Calculated properties

r2SCAN+rVV10 gives iron trialuminide (P42/mnm) a magnetic moment of 0.00 μB per formula unit.

rVV10 predicts that V4Se7S (P3m1) (remark: another spin order may be lower) has a magnetic moment of 3.88 μB per formula unit.

HSE06 gives perovskite gadolinium scandate (remark: the magnetic order is undecided) a magnetic moment of 0.00 μB per formula unit.

r²SCAN gives full-Heusler ScAu2Al a magnetic moment of 0.00 μB per formula unit.

PBE predicts that Sc2Fe5CoB2 (P4/mbm) has a magnetic moment of 8.69 μB per formula unit.

r²SCAN predicts that BaMg2As2 (Pnma) has a magnetic moment of 0.00 μB per formula unit.

r²SCAN predicts that TiNiCu (I4mm) has a magnetic moment of 0.00 μB per formula unit.

r²SCAN predicts that Bi12AlO20 (I23) has a magnetic moment of 0.00 μB per formula unit.

r²SCAN gives Co4FeRu3 (Im-3m) (remark: another spin order may be lower) a magnetic moment of 16.97 μB per formula unit.

r²SCAN gives Rb2Fe2Ta4O13 (C2/m) (remark: another spin order may be lower) a magnetic moment of 8.00 μB per formula unit.

PBEsol gives YScTe6 (Amm2) a magnetic moment of 0.00 μB per formula unit.

HISS gives Ni3Cu (Pmmn) a magnetic moment of 2.88 μB per formula unit.

N12 predicts that URhIn (P-62m) (remark: other calculations of this phase find no net moment) has a magnetic moment of 2.03 μB per formula unit.

HSEsol predicts that L12 PtNi3 (Pm-3m) has a magnetic moment of 2.85 μB per formula unit.

r²SCAN predicts that Th4SbTe3 (Im-3m) has a magnetic moment of 0.00 μB per formula unit.

r2SCAN+U predicts that Sr2CoWO6 (C2/m) has a magnetic moment of 0.00 μB per formula unit.